Calculated properties

GGA-PBEsol gives L21 CrMn2Al (Fm-3m) (remark: doubtful) a unit cell volume of 181.0 Å³ and a number of atoms in the cell of 16. r²SCAN predicts that Nb3Ag2 (I4/mmm) has a unit cell volume of 176.8 Å³ and a number of atoms in the cell of 10. r2SCAN+U predicts that NaVO2 (R-3m) has a unit-cell volume (hexagonal axes, Z = 3) of 125.4 Å³. r2SCAN+rVV10 gives SrScO2 (P21/m) a unit cell volume of 316.6 Å³ and a number of atoms in the cell of 16.